## CoMo<sub>4</sub>Hf<sub>9</sub> (No. 194)
r2SCAN meta-GGA results
hull distance: 0.0 meV per atom
E<sub>coh</sub> per atom: 6.18 eV per atom
electronic DOS g(E<sub>F</sub>): 0.87 per eV per atom
bare electronic specific heat coefficient γ: 28.6 mJ/(mol K²)
density: 12.48 g/cm3
spin-orbit-corrected formation energy per atom: -0.154 eV per atom

## YGdP<sub>2</sub> (No. 166)
r2SCAN meta-GGA results
hull distance: 0.0 meV per atom
E<sub>coh</sub> per atom: 5.56 eV per atom
electronic DOS g(E<sub>F</sub>): 0.06 per eV per atom
bare electronic specific heat coefficient γ: 0.56 mJ/(mol K²)
density: 5.49 g/cm3

## Ir<sub>6</sub>NiCo<sub>5</sub> (No. 71)
r2SCAN meta-GGA results
hull distance: 67 meV per atom
E<sub>coh</sub> per atom: 5.86 eV per atom
electronic DOS g(E<sub>F</sub>): 0.76 per eV per atom
bare electronic specific heat coefficient γ: 21.4 mJ/(mol K²)
density: 16.5 g/cm3
spin-orbit-corrected formation energy per atom: 0.050 eV per atom

## CuLa<sub>3</sub>GeSe<sub>7</sub> (No. 173)
r2SCAN+rVV10 results
S<sub>vib</sub> at 50 K: 62 J/(mol K)
S<sub>vib</sub> at 100 K: 179 J/(mol K)
S<sub>vib</sub> at 200 K: 350 J/(mol K)
S<sub>vib</sub> at 298 K: 463 J/(mol K)
S<sub>vib</sub> at 600 K: 667 J/(mol K)
S<sub>vib</sub> at 1000 K: 820 J/(mol K)

## NdPd3H4 (Imm2, orthorhombic)
PET-OMat, harmonic, on a structure that the potential relaxed and DFT didn't results
ω<sub>upper</sub>/ω<sub>lower</sub> of the lowest phonon gap (MLIP, 1 if none): 2.94
zero-point vibrational energy (ZPVE) from a machine-learning interatomic potential: 89.8 meV per atom
vibrational contribution to the entropy at T = 298 K (ML potential): 191.2 J/(mol K)

## a-Te<sub>0.6</sub>Ge<sub>0.2</sub>In<sub>0.2</sub>
r2SCAN+rVV10 results
remark: a learned potential made the glass
S<sub>vib</sub>(300 K): 5.71 k_B per atom
ZPE: 19.3 meV per atom

## GeTiO<sub>4</sub> (No. 65)
r2SCAN meta-GGA results
lowest Γ-point phonon frequency excluding acoustic modes (imaginary reported as negative): 143.6 cm^-1
directionally averaged linear coefficient of thermal expansion (CTE) at 300 K: 5.480 ppm/°C
Grüneisen coefficient at a temperature of 300 K: 1.313
molar heat capacity at constant pressure and 300 K: 107.04 J/(mol K)
S(298.15 K): 88.14 J/(mol K)

## Ru<sub>3</sub>WSi<sub>2</sub> (No. 123), (101) surface, 11.0 Å film
PBEsol+DMFT results
electronic specific heat coefficient: 7.704 mJ/(mol K²)

## Co<sub>4</sub>YMg (No. 216)
PBEsol+DMFT results
electronic specific heat coefficient: 76.26 mJ/(mol K²)

## InNb<sub>2</sub>C (No. 166)
r2SCAN meta-GGA results
hull distance: 56 meV per atom
E<sub>coh</sub> per atom: 6.19 eV per atom
electronic DOS g(E<sub>F</sub>): 0.45 per eV per atom
bare electronic specific heat coefficient γ: 4.24 mJ/(mol K²)
density: 8.14 g/cm3
lab value: InNb2C (P63/mmc): Sommerfeld coefficient = 12.6 mJ/(mol K²) (polycrystal, low-temperature heat capacity), density = 8.3 g/cm³ (theoretical density from lattice parameters)

## beta-ZrSi
r2SCAN, quasi-harmonic to first order, at constant pressure, with the electrons' part, if any results
heat capacity at constant pressure at 300 K (r2SCAN): 44.6 J/(mol K)

## MoPO5 (C2/c), at 8 GPa
PBEsol+DMFT results
electronic specific heat coefficient: 25.746 mJ/(mol K²)

## Al<sub>2</sub>PtRu (No. 47)
PBEsol+DMFT results
electronic specific heat coefficient: 1.972 mJ/(mol K²)

## In<sub>4</sub>Pd<sub>2</sub>YSr (No. 38)
r2SCAN meta-GGA results
hull distance: 29 meV per atom
E<sub>coh</sub> per atom: 3.67 eV per atom
electronic DOS g(E<sub>F</sub>): 0.49 per eV per atom
bare electronic specific heat coefficient γ: 9.20 mJ/(mol K²)
density: 7.60 g/cm3

## Ga<sub>4</sub>Pt<sub>3</sub>PdBa<sub>2</sub> (No. 115)
r2SCAN meta-GGA results
hull distance: 26 meV per atom
E<sub>coh</sub> per atom: 4.51 eV per atom
electronic DOS g(E<sub>F</sub>): 0.52 per eV per atom
bare electronic specific heat coefficient γ: 12.2 mJ/(mol K²)
density: 9.83 g/cm3
spin-orbit-corrected formation energy per atom: -0.829 eV per atom

## ZrScLaBaO<sub>6</sub> (No. 12)
r2SCAN, harmonic results
upper-to-lower edge frequency ratio of the lowest phonon band gap (r2SCAN, 1 if no gap): 1.18
zero-point energy (r2SCAN): 55.2 meV per atom
r²SCAN-calculated S<sub>vib</sub> at 298 K: 234 J/(mol K)